First-principles data

DFT-HSE06 predicts that substitutional Sr on the Hf site (SrHf) in ordered Hf₀.₅Zr₀.₅O₂ in Pc (an ordered alloy) (remark: shallow levels aren't counted) has a most negative stable charge state of -2 e.

DFT-HSE06 predicts that the Ge–O complex (Ge_Y–Oᵢ) in cubic yttrium sesquioxide in Ia3̄ (remark: shallow levels aren't counted) has a most negative stable charge state of -3 e.